{"formula": "orthorhombic Hf2CoB2", "sg": "Cmmm", "xc": "DFT (r2SCAN)", "Hf 5d partial density of states at the Fermi level per eV per Hf atom": 0.53, "Co 3d partial density of states at the Fermi level per eV per Co atom": 0.32, "B 2p partial density of states at the Fermi level per eV per B atom": 0.12}
{"formula": "SrCaPd2In4Si2", "sg": "C2", "xc": "DFT (PBEsol)", "V/N [Å3/atom]": 21.7}